Simulation summary

Cu2ZnMn(AsO4)2 in C2/m, start: HSE06
functional: spin-polarised G0W0@HSE06 (with r2SCAN+U's spin-orbit coupling added)
HSE06+G0W0 band gap with spin-orbit coupling: 1.99 eV
conduction band edge spin splitting (HSE06+G0W0 with SOC): 0.00 eV
offset of the lowest unoccupied d level above the conduction band edge from HSE06-based G₀W₀ including spin-orbit coupling: 3.45 eV